DFT results

| Formula | Space group | Case | Functional | Remark | Cleaving energy [J m⁻²] |
|---|---|---|---|---|---|
| hafnium trisulfide | P2₁/m | atomically thin sheet, 1 layer thick | r2SCAN+D3(BJ) | - | 0.37 |
| Sb₂Se₂Te | R3m | atomically thin sheet, 3-layer | PET-OMat-S+D3(BJ) (machine-learned potential) | - | 0.42 |
| TaMoS2Se2 | Pm | sheet, 2 layers | PBE+D3(BJ) | - | 0.64 |
| 1T-HfS2 | P-3m1 | sheet, 3 layers | PET-OMAD-S+D3(BJ) (machine-learned potential) | - | 0.69 |
| 1T-TiSe2 | P-3m1 | sheet, 1 layer | PBE+D3(BJ) | - | 0.57 |
| TiPtSTe3 | Pm | sheet, 2 layers | PBE+D3(BJ) | - | 0.61 |
| ordered CuSe₀.₅Te₀.₅ | Pmm2 | atomically thin sheet, 3-layer | PBE+D3(BJ) | - | 0.62 |
| rhombohedral arsenic | - | atomically thin sheet, 1 layer thick | rev-vdW-DF2 | doubtful | 0.47 |
| WSTe | Pm | atomically thin sheet, 2-layer | optB88-vdW | - | 0.39 |
| iron(II) sulfide | P4/nmm | atomically thin sheet, 2-layer | rev-vdW-DF2 | doubtful | 0.41 |
| rhombohedral chromium tribromide | - | atomically thin sheet, 1 layer thick | DFT (LDA) | - | 0.15 |
| ordered Sn₀.₅Ge₀.₅Bi₂Te₄ | C2/m | atomically thin sheet, 2-layer | DFT (LDA) | - | 0.34 |
| orthorhombic germanium selenide | - | atomically thin sheet, 4-layer | DFT (LDA) | - | 0.40 |
| Hf₂ZrSe₆ | C2/m | atomically thin sheet, 2-layer | PBE+D3(BJ) | - | 0.45 |
| GeSb2STe3 | R3m | sheet, 1 layer | DFT (LDA) | - | 0.38 |
| SbGaSe₂Te | Cm | atomically thin sheet, 1 layer thick | r2SCAN+D3(BJ) | - | 0.33 |
| bulk Janus 3R-MoSSe | - | atomically thin sheet, 2-layer | PBE+D3(BJ) | - | 0.61 |
| tin monoxide | Pmn2₁ | atomically thin sheet, 2-layer | rev-vdW-DF2 | - | 0.31 |
| TaReS4 | Pm | sheet, 3 layers | PBE+D3(BJ) | - | 0.57 |
| Al8Te2Se3S3 | Cm | sheet, 1 layer | r2SCAN+D3(BJ) | - | 0.24 |
| 1T-HfSe2 | P-3m1 | sheet, 2 layers | PBE+D3(BJ) | - | 0.46 |
| ordered In₀.₅Ga₀.₅S | P3̄m1 | atomically thin sheet, 2-layer | CHGNet 0.3.0+D3(BJ) (machine-learned potential) | - | 0.37 |
| Mn₂SbPSe₆ | R3 | atomically thin sheet, 1 layer thick | rVV10 | - | 0.41 |
| Mo₂ReS₅Se | Cm | atomically thin sheet, 1 layer thick | PBE+D3(BJ) | - | 0.59 |
| HfSnS₂Se₂ | P2/m | atomically thin sheet, 2-layer | MACE-MPA-0+D3(BJ) (machine-learned potential) | - | 0.42 |
| arsenic triiodide | P3̄1m | atomically thin sheet, 1 layer thick | PET-OMat-S+D3(BJ) (machine-learned potential) | - | 0.20 |
| lanthanum oxyiodide | P4/nmm | atomically thin sheet, 1 layer thick | PBE+D3(BJ) | - | 0.32 |
| NbSn3S8 | P-3m1 | sheet, 1 layer | vdW-DF-C09 | - | 0.47 |
| TiSnSe4 | P2/m | sheet, 2 layers | PBE+D3(BJ) | - | 0.44 |
| bismuth telluroiodide | P6₃mc | atomically thin sheet, 4-layer | PBE+D3(BJ) | - | 0.35 |
| boron nitride | P6̄m2 | atomically thin sheet, 4-layer | DFT-r2SCAN | doubtful: it includes the strain energy of another functional's geometry | 0.10 |
| GeSb₂Se₄ | R3m | atomically thin sheet, 2-layer | DFT (LDA) | - | 0.37 |